PtP2S6 in C2 by r2SCAN+rVV10 -> hole effective mass along the b axis 1.2 m_e, mh at 5° to the (100) plane normal 1.4 m_e, mh at 5° to [001] 4.2 m_e
TlTaOBr2Cl2 in C2 by r2SCAN+rVV10 -> mh at 4° to [001] 0.42 m_e, hole effective mass along the b axis 3.7 m_e, mh at 4° to the (100) plane normal 4.0 m_e
Tl2BeF4 in Pnma by r²SCAN -> hole effective mass along the b axis 7.5 m_e, mh* along c 8.5 m_e, a-axis hole effective mass 9.0 m_e
Ag3PdF6 in Fmmm by r²SCAN -> a-axis hole effective mass 3.3 m_e, mh* along c 13 m_e, hole effective mass along the b axis 15 m_e
NaSb5O8 in P-1 by r²SCAN -> effective mass of holes in a direction inclined at 11° to [110] 1.3 m_e, effective mass of holes in a direction inclined at 7° to [1−1−1] 2.4 m_e, effective mass of holes in a direction inclined at 10° to [1−11] 2.7 m_e
Tl2ThBr4Cl2 in C2/m by r2SCAN+rVV10 -> hole effective mass at 4° from the c* axis 1.4 m_e, hole effective mass along the b axis 1.5 m_e, mh* (4° from a) 1.6 m_e
Y2PdTe3 in Pnma by r2SCAN+rVV10 -> hole effective mass along the b axis 0.27 m_e, a-axis hole effective mass 0.56 m_e, mh* along c 6.7 m_e
Bi2RhS4Cl in C2/m by r2SCAN+rVV10 -> mh at 11° to [001] 2.0 m_e, effective mass of holes in the plane normal to that direction 0.65 m_e
YInGa2Cl6 in R3 by r2SCAN+rVV10 -> valence-band hole effective mass within the ab plane 3.2 m_e, mh* along c 2.6 m_e
Nd3BeCrS7 in P6_3 by r²SCAN -> valence-band hole effective mass within the ab plane 1.4 m_e, mh* along c 0.67 m_e